Computed values

r²SCAN with HSE06 band edges predicts that Bi-site Sn in monoclinic LaBiO4 in C2/c, No. 15 (remark: further charges may be stable) has a 0–0 transition energy for electron capture starting from charge state 0 of 1.29 eV, a relaxation energy for electron capture in charge state 0 of 0.87 eV, a mean energy of the phonons coupled to electron capture by a center of charge 0 of 38 meV, a lower limit of the Huang-Rhys parameter for electron capture at q = 0 of 22.8 and a classical NMP barrier (e⁻ capture, initial charge state 0) of 0.05 eV. WC gives tetragonal ZnSc3Ru2 in P4/mmm, No. 123 a mean density of states in a window of roughly ±0.2 eV centred on EF of 0.635 states/eV per atom. r2SCAN meta-GGA predicts that sigma-Ta2Al in P42/mnm (at 600 K) has a force from third-order IFCs as % of that from second-order IFCs at classical thermal displacements of 15, a 4ph percentage of the scattering rate of heat-carrying modes of 14 and a percentage of lattice thermal conductivity from wave-like tunnelling of 2. r²SCAN shifted to the HSE06 gap+SOC gives orthorhombic Tl2US4 in Pbam, No. 55 a computed E_onset − Eg of 0.28 eV, an optical absorption edge at 10 μm⁻¹ (direct transitions only) of 1.95 eV, an α at 589 nm (direct transitions only) of 13 per μm and an ideal solar conversion efficiency of a 0.5 micron thick PV cell without phonon-assisted absorption of 25.2 %. r2SCAN meta-GGA gives Ag6Cl5F in C2/m an electric field gradient Vzz at F of -0.21 ×10²¹ V/m² and an EFG asymmetry parameter η at the F site of 0.23. r2SCAN meta-GGA gives monoclinic Co10CuRu in Cm, No. 8 a mean density of states in a window of roughly ±0.4 eV centred on EF of 0.857 states/eV per atom, a spin polarization near the Fermi level of -58.83 % and a largest on-site spin moment of 1.822 μ_B. DFT (PBEsol) predicts that cubic VNiCoGa in F-43m, No. 216 has a net magnetization of 0.27 μB/atom. r2SCAN meta-GGA predicts that YSc2 in Cmcm has a resistivity–mean free path product along the worst axis of 32.1 ×10⁻¹⁶ Ω m² and a transport spin polarisation of 5 %. r²SCAN+rVV10 gives orthorhombic Sr3US7 in Imm2, No. 44 an electron effective mass for density of states calculations of 5.8 m_0, a CB effective density of states at 300 K of 3.5e+20 per cm³, a CB1–CB2 separation within the CBM spin channel of 0.10 eV, a separation between Ec↑ and Ec↓ of 0.06 eV, a hole effective mass of 3.2 m_0 and a mh* (DOS) of 3.9 m_0. r2SCAN meta-GGA gives monoclinic SrNb(PO4)2 in C2/m, No. 12 an electron effective mass for density of states calculations of 4.7 m_0, a CB effective density of states at 300 K of 2.5e+20 per cm³, a CB1–CB2 separation within the CBM spin channel of 0.15 eV, a hole effective mass of 17 m_0, a mh* (DOS) of 16 m_0 and a VB effective density of states at 300 K of 1.7e+21 per cm³. r²SCAN+U gives monoclinic Sr2ScMoO6 in P21/c, No. 14 a TC of 20 K, a mean-field estimate of the ordering temperature of 32 K, a TCW of 32 K, a magnon energy bandwidth of 47 meV, a spin wave stiffness D of 49 meV Å² and an exchange stiffness coefficient of 0.15 pJ/m. HSE06 hybrid DFT predicts that α-bismuth ferrite (+1% biaxial strain parallel to (10-10)) has a unit-cell edge length c of 14.12 Å, a ρ of 8.179 g/cm^3, a mean nearest-neighbour distance of 1.995 Å, a shortest bond length from O to its first coordination sphere of 1.940 Å, a largest O–ligand distance in the first coordination shell of 2.617 Å and a strain along the (10-10) plane normal of -0.799 %. Experiment gives unstrained BiFeO3 (R3c) a density of 8.31 g/cm³ (polycrystal, pycnometer). Experiment gives unstrained BiFeO3 (rhombohedrally distorted perovskite R3c) a = 5.58, c = 13.9 Å. SG4 gives orthorhombic GeSi in Iba2, No. 45 a cell volume per atom of 19.0 A^3/atom. HSE06 hybrid DFT gives the F–F complex (F_i–F_i) in fluorite calcium fluoride (remark: the host may rearrange around F_i(+1)) a binding energy for Fermi level at the host's own trapped hole's level (energy cost of separating the pair) of 0.03 eV. r²SCAN+rVV10 predicts that a monoclinic Nb2O5(001)/hexagonal BN(0001) stack has an interfacial work of separation of 0.24 J/m^2, a minimum interfacial distance of 2.67 Å and a potential step due to the interface dipole of 0.18 eV. r2SCAN meta-GGA gives CaSn(BO3)2 in R-3 a frequency of the most intense Raman mode of 445 cm^-1, an area percentage of the strongest Raman peak of 67, a Raman scattering efficiency of the most intense mode of 110 ×10⁻⁹ per cm per sr, a Raman efficiency summed over all modes of 170 ×10⁻⁹ per cm per sr and an average ion-clamped dielectric constant of 3.09. r2SCAN meta-GGA gives tetragonal ZnBeO2 in I-42d, No. 122 an incompressibility of 180 GPa. r2SCAN meta-GGA gives orthorhombic Ir2CuZn3 in Cmmm, No. 65 a Re εr at 633 nm wavelength of -1.8 and a dielectric loss factor ε″ at 633 nm wavelength of 21. r2SCAN meta-GGA predicts that tetragonal Zr2Ir2In in P4/mbm, No. 127 has a DOS at EF with SOC of 0.54 per eV per atom. r²SCAN with HSE06 band edges predicts that a vacant O site in theta-alumina (lattice site 4i, frac. coords [0.16, 0, 0.61]) (remark: further charges may be stable) has a (0/2+) defect level above the top of the valence band of 3.48 eV and a (0/2+) defect level below the bottom of the conduction band of 3.09 eV. DFT (PBEsol) predicts that cubic CaMgZnAl in F-43m, No. 216 (under 1.5 GPa pressure) has a lowest q = 0 optical phonon frequency ν_opt (minus sign if imaginary) of 123.5 cm^-1. r²SCAN+rVV10 predicts that an orthorhombic LiC(101)/rhombohedral NaErS2(10-14) stack has an interfacial work of separation of 0.65 J/m^2, a minimum interfacial distance of 2.39 Å and a potential step due to the interface dipole of -0.85 eV. r2SCAN meta-GGA predicts that orthorhombic La7Sn3N2 in Cmmm, No. 65 has a ⟨ε2^inter⟩ (800–2500 nm) of 24. HSE06+SOC gives electrons in ilmenite sodium bismuthate in R-3, No. 148 a S (300 K, doping 1e+18 cm⁻³) of -375 μV/K, a S (300 K, doping 1e+19 cm⁻³) of -187 μV/K and a S (300 K, doping 1e+20 cm⁻³) of -57 μV/K. r2SCAN meta-GGA gives Ta2MoAl8Ni in P3m1 a ΔEf of -0.30 eV atom⁻¹. r2SCAN meta-GGA predicts that rhombohedral Pd12CuAu6 in R-3, No. 148 has a resistivity–mean free path product along the worst axis of 19.3 ×10⁻¹⁶ Ω m² and a transport spin polarisation of 28 %. r2SCAN meta-GGA gives tetragonal Mn2FeCuN in P4/mmm, No. 123 a cell volume per atom of 11.7 A^3/atom. r²SCAN+rVV10 gives monoclinic GaSnS3 in P21, No. 4 a visible transmittance T_vis at a film thickness of 10 nm of 62 %, a spectral width of the hyperbolic regime of 0.47 eV and a ⟨ε2^inter⟩ (800–2500 nm) of 4.4. r2SCAN meta-GGA predicts that CsK2PdF6 in P21/c has a nearest-neighbour Pd–F distance of 1.95 Å, a nearest-neighbour K–F distance of 2.55 Å and a nearest-neighbour Cs–F distance of 2.81 Å. the study of doping limits (r²SCAN+rVV10, against HSE06's band edges) predicts that anti-K2NiF4-type Ca4As2O has a p-type Fermi level limit above Ev of -0.44 eV, an EC − EF at the n-type doping limit of -0.42 eV and a lesser of the p-type doping limit above EV and the n-type doping limit below EC of -0.44 eV. r²SCAN shifted to the HSE06 gap predicts that monoclinic Li4GaSbO6 in C2, No. 5 has an index of refraction at 589 nm for light polarized perpendicular to the ab-plane of 1.79, a real part of the refractive index for E ∥ b at 589 nm of 1.83 and a RI at 589 nm (along a) of 1.83. r2SCAN meta-GGA predicts that chalcopyrite BeGeN2 (at a temperature of 300 K) has a 50% thermal conductivity accumulation frequency of 116 cm^-1 and a 90% thermal conductivity accumulation frequency of 212 cm^-1.